1. monoclinic Ba1 La1 Pd2 [P2_1/m]: r2SCAN meta-GGA unsigned quadrupole coupling constant (QCC) of La 22.5 MHz, maximum lanthanum nuclear quadrupole resonance (NQR) frequency 4.71 MHz
2. cubic As1 Pd1 V6 [Pm-3]: r2SCAN with spin–orbit coupling μ_orb of V (spins ∥ a) -0.003 Bohr magnetons, μ_orb of Pd (spins ∥ a) 0.010 Bohr magnetons